Ni2Zn2Ge (P-3m1); HSE06; calculated E$_{gap}$ 0.00 eV
Mg$_2$HfIr$_2$Ag (P4/mmm, No. 123); r²SCAN; calculated E$_{gap}$ 0.00 eV
Ba$_2$SrCa (F$\bar{4}$3m, No. 216); HSE06; calculated E$_{gap}$ 0.00 eV
HfTa$_2$Te$_6$ (C2/m, No. 12); HSE06; calculated E$_{gap}$ 0.00 eV
Li2B3O2N2F (Cmc21); HSE06; calculated E$_{gap}$ 7.78 eV
GaAsS4 (I-4), at 3 gigapascals; r²SCAN; calculated E$_{gap}$ 1.80 eV
BaAg(SO$_4$)$_2$ (P$\bar{1}$, No. 2); HSE06; calculated E$_{gap}$ 2.12 eV
α-InCl; HSE06+D3; calculated E$_{gap}$ 2.58 eV